Computed values

| crystal | functional | remark | result |
|---|---|---|---|
| amorphous Zn52Sn48 oxide | r2SCAN+rVV10 | a learned potential made the glass; this method failed its lab check; its conductivities tend to be low | AF thermal conductivity at 100 K 0.463 W/m·K; AF thermal conductivity at 150 K 0.607 W/m·K; AF thermal conductivity at 200 K 0.705 W/m·K; AF thermal conductivity at 250 K 0.773 W/m·K; AF thermal conductivity at 400 K 0.877 W/m·K; AF thermal conductivity at 500 K 0.908 W/m·K |
| non-crystalline 57.1TiO<sub>2</sub>·28.6HfO<sub>2</sub>·14.3La<sub>2</sub>O<sub>3</sub> | r2SCAN+rVV10 | a learned potential made the glass; this method failed its lab check; its conductivities tend to be low | AF thermal conductivity at 100 K 0.395 W/m·K; AF thermal conductivity at 150 K 0.561 W/m·K; AF thermal conductivity at 200 K 0.686 W/m·K; AF thermal conductivity at 250 K 0.777 W/m·K; AF thermal conductivity at 400 K 0.927 W/m·K; AF thermal conductivity at 500 K 0.974 W/m·K |
| non-crystalline 25In<sub>2</sub>O<sub>3</sub>·46.2ZnO·28.7ZrO<sub>2</sub> | r2SCAN+rVV10 | a learned potential made the glass; this method failed its lab check; its conductivities tend to be low | AF thermal conductivity at 100 K 0.457 W/m·K; AF thermal conductivity at 150 K 0.608 W/m·K; AF thermal conductivity at 200 K 0.710 W/m·K; AF thermal conductivity at 250 K 0.780 W/m·K; AF thermal conductivity at 400 K 0.885 W/m·K; AF thermal conductivity at 500 K 0.916 W/m·K |
| non-crystalline 77.8SnO<sub>2</sub>·11.1In<sub>2</sub>O<sub>3</sub>·11.1ZnO | r2SCAN+rVV10 | a learned potential made the glass; this method failed its lab check; its conductivities tend to be low | AF thermal conductivity at 600 K 0.894 W/m·K |
| non-crystalline In<sub>13</sub>Ge<sub>15</sub>Se<sub>72</sub> | r2SCAN+rVV10 | a learned potential made the glass; this method failed its lab check; its conductivities tend to be low | AF thermal conductivity at 100 K 0.131 W/m·K; AF thermal conductivity at 150 K 0.138 W/m·K; AF thermal conductivity at 200 K 0.141 W/m·K; AF thermal conductivity at 250 K 0.143 W/m·K; AF thermal conductivity at 400 K 0.145 W/m·K; AF thermal conductivity at 500 K 0.145 W/m·K |
| amorphous Si79Zr16Al5 oxynitride with 46% N | r2SCAN+rVV10 | a learned potential made the glass; this method failed its lab check; its conductivities tend to be low | AF thermal conductivity at 600 K 1.23 W/m·K |
| non-crystalline 53ZnO·30SnO<sub>2</sub>·17SiO<sub>2</sub> | r2SCAN+rVV10 | a learned potential made the glass; this method failed its lab check; its conductivities tend to be low | AF thermal conductivity at 600 K 0.823 W/m·K |
| non-crystalline Sb<sub>23</sub>Te<sub>77</sub> | r2SCAN+rVV10 | a learned potential made the glass; this method failed its lab check; its conductivities tend to be low | AF thermal conductivity at 100 K 0.151 W/m·K; AF thermal conductivity at 150 K 0.157 W/m·K; AF thermal conductivity at 200 K 0.159 W/m·K; AF thermal conductivity at 250 K 0.160 W/m·K; AF thermal conductivity at 400 K 0.161 W/m·K; AF thermal conductivity at 500 K 0.162 W/m·K |
| non-crystalline Ge<sub>44</sub>As<sub>24</sub>Se<sub>32</sub> | r2SCAN+rVV10 | a learned potential made the glass; this method failed its lab check; its conductivities tend to be low | AF thermal conductivity at 600 K 0.222 W/m·K |
| non-crystalline Si (ρ = 2.262 g/cm³) | r2SCAN+rVV10 | a learned potential made the glass; this method failed its lab check; its conductivities tend to be low | AF thermal conductivity at 100 K 0.519 W/m·K; AF thermal conductivity at 150 K 0.689 W/m·K; AF thermal conductivity at 200 K 0.783 W/m·K; AF thermal conductivity at 250 K 0.838 W/m·K; AF thermal conductivity at 400 K 0.908 W/m·K; AF thermal conductivity at 500 K 0.927 W/m·K |
| amorphous Ta63Si24La13 oxide | r2SCAN+rVV10 | a learned potential made the glass; this method failed its lab check; its conductivities tend to be low | AF thermal conductivity at 100 K 0.337 W/m·K; AF thermal conductivity at 150 K 0.449 W/m·K; AF thermal conductivity at 200 K 0.529 W/m·K; AF thermal conductivity at 250 K 0.588 W/m·K; AF thermal conductivity at 400 K 0.693 W/m·K; AF thermal conductivity at 500 K 0.730 W/m·K |
| non-crystalline 64.2ZrO<sub>2</sub>·30.5SiO<sub>2</sub>·5.3Y<sub>2</sub>O<sub>3</sub> | r2SCAN+rVV10 | a learned potential made the glass; this method failed its lab check; its conductivities tend to be low | AF thermal conductivity at 100 K 0.431 W/m·K; AF thermal conductivity at 150 K 0.597 W/m·K; AF thermal conductivity at 200 K 0.713 W/m·K; AF thermal conductivity at 250 K 0.795 W/m·K; AF thermal conductivity at 400 K 0.928 W/m·K; AF thermal conductivity at 500 K 0.971 W/m·K |
| non-crystalline 24.2Al<sub>2</sub>O<sub>3</sub>·38.5SiO<sub>2</sub>·26.1HfO<sub>2</sub>·11.2ZrO<sub>2</sub> | r2SCAN+rVV10 | a learned potential made the glass; this method failed its lab check; its conductivities tend to be low | AF thermal conductivity at 600 K 1.06 W/m·K |
| amorphous Ti65Al35 oxide | r2SCAN+rVV10 | a learned potential made the glass; this method failed its lab check; its conductivities tend to be low | AF thermal conductivity at 100 K 0.527 W/m·K; AF thermal conductivity at 150 K 0.800 W/m·K; AF thermal conductivity at 200 K 1.00 W/m·K; AF thermal conductivity at 250 K 1.15 W/m·K; AF thermal conductivity at 400 K 1.40 W/m·K; AF thermal conductivity at 500 K 1.48 W/m·K |
| non-crystalline 17Al<sub>2</sub>O<sub>3</sub>·31.6TiO<sub>2</sub>·29.2ZrO<sub>2</sub>·22.2HfO<sub>2</sub> | r2SCAN+rVV10 | a learned potential made the glass; this method failed its lab check; its conductivities tend to be low | AF thermal conductivity at 600 K 1.23 W/m·K |
| non-crystalline 73.9In<sub>2</sub>O<sub>3</sub>·26.1SnO<sub>2</sub> | r2SCAN+rVV10 | a learned potential made the glass; this method failed its lab check; its conductivities tend to be low | AF thermal conductivity at 600 K 0.911 W/m·K |